Simulation summary

compound, space group, method, result
La₃FeBi, No. 160, vdW-DF3-opt1, "volume of the unit cell (hexagonal axes, Z = 3) 427.4 Å³"
Hf₆NTe₂, No. 4, DFT-r2SCAN, volume of the unit cell (Z = 4) 828.4 Å³; volume per atom 23.01 Å³
corundum-type In2O3, R-3c, SevenNet-0 (machine-learned potential), volume of the unit cell (hexagonal axes) 398.6 Å³; number of atoms in the cell 30; volume per atom 13.29 Å³
In₈P₇As, No. 146, optB88-vdW, volume of the unit cell (hexagonal axes) 1194 Å³; number of formula units Z 3
TiRh3, Pm-3m, PET-OMat-S (machine-learned potential), volume of the unit cell (4 atoms) 56.92 Å³
C49 ZrSi₂, -, DFT-r2SCAN, volume of the unit cell (12 atoms) 201.0 Å³
WSeTe, P3m1, rev-vdW-DF2, volume of the unit cell 68.97 Å³; number of atoms in the cell 3
CaMnF₄, No. 125, r²SCAN+U, volume of the unit cell (Z = 2) 154.0 Å³; volume per atom 12.83 Å³